With r2SCAN+D3(BJ), we obtain for ordered Hf0.75Zr0.25S2 (R-3m, no. 166) a computed band gap of 1.21 eV.
Calculations on Pt2AgGa2 (P4/mbm, no. 127) with r2SCAN yield a formation energy from the elements of -0.51 eV atom⁻¹.